First-principles data

When AgAuBr4 (C2/c) is calculated with r2SCAN+rVV10, the calculated density is 6.24 g/cm³, the energy above the convex hull of competing phases is -33 meV per atom and the crystal binding energy relative to isolated atoms is 2.44 eV/atom.
When monoclinic LaAuBr6 (C2) (nonmagnetic calculation) is calculated with r2SCAN+rVV10, the calculated density is 4.89 g/cm³ and the crystal binding energy relative to isolated atoms is 3.23 eV/atom.
We ran DFT-r2SCAN on hexagonal Ti2Co3Si (P63/mmc) and found that its calculated density is 6.90 g/cm³, its energy above the convex hull of competing phases is 94 meV per atom, its crystal binding energy relative to isolated atoms is 5.20 eV/atom and its DOS(EF) is 0.89 per eV per atom.
When Y3InC (Pm-3m) is calculated with DFT-r2SCAN, the calculated density is 5.49 g/cm³, the crystal binding energy relative to isolated atoms is 5.17 eV/atom and the DOS(EF) is 0.07 per eV per atom.
We ran DFT-r2SCAN on IrBeSi (F-43m) and found that its calculated density is 9.16 g/cm³ and its DOS(EF) is 0.37 per eV per atom.
We ran DFT-r2SCAN on orthorhombic CeNiIn2 (Cmcm) and found that its calculated density is 8.09 g/cm³, its crystal binding energy relative to isolated atoms is 3.83 eV/atom and its DOS(EF) is 0.76 per eV per atom.
We ran r2SCAN+rVV10 on rhombohedral CaGeBr4 (R-3m) and found that its calculated density is 3.91 g/cm³, its energy above the convex hull of competing phases is 15 meV per atom and its crystal binding energy relative to isolated atoms is 3.45 eV/atom.
We ran DFT-r2SCAN on Re2Os4Ir3Be6 (I4/mmm) and found that its calculated density is 16.83 g/cm³, its crystal binding energy relative to isolated atoms is 6.44 eV/atom and its DOS(EF) is 0.49 per eV per atom.
We ran DFT-PBE on orthorhombic Na2PtP2 (Cmcm) and found that its calculated density is 4.94 g/cm³, its energy above the convex hull of competing phases is 176 meV per atom, its crystal binding energy relative to isolated atoms is 3.26 eV/atom and its DOS(EF) is 0.42 per eV per atom.
When Sm2ThAlC (P42/mmc) is calculated with DFT-r2SCAN, the calculated density is 7.46 g/cm³, the energy above the convex hull of competing phases is 13 meV per atom and the DOS(EF) is 0.40 per eV per atom.
When tetragonal NaAlS2 (I-42d) is calculated with DFT-r2SCAN, the calculated density is 2.11 g/cm³, the energy above the convex hull of competing phases is -56 meV per atom and the crystal binding energy relative to isolated atoms is 4.07 eV/atom.
We ran DFT-r2SCAN on hexagonal RbAuTe (P63/mmc) and found that its calculated density is 6.71 g/cm³, its energy above the convex hull of competing phases is 18 meV per atom, its crystal binding energy relative to isolated atoms is 2.92 eV/atom and its DOS(EF) is 0.02 per eV per atom.
We ran DFT-r2SCAN on hexagonal LaPdH3 (P-6m2) and found that its calculated density is 5.89 g/cm³ and its crystal binding energy relative to isolated atoms is 3.51 eV/atom.
When NbRhSb (P63mc) is calculated with DFT-PBE, the calculated density is 9.02 g/cm³, the energy above the convex hull of competing phases is 87 meV per atom, the crystal binding energy relative to isolated atoms is 5.47 eV/atom and the DOS(EF) is 0.71 per eV per atom.
We ran DFT-r2SCAN on CuGaSi2As4 (I-42m) and found that its calculated density is 4.82 g/cm³, its energy above the convex hull of competing phases is 18 meV per atom and its crystal binding energy relative to isolated atoms is 3.62 eV/atom.
We ran DFT-r2SCAN on monoclinic CuCrO(AsO4) (C2/c) and found that its calculated density is 4.83 g/cm³, its energy above the convex hull of competing phases is 32 meV per atom and its crystal binding energy relative to isolated atoms is 4.56 eV/atom.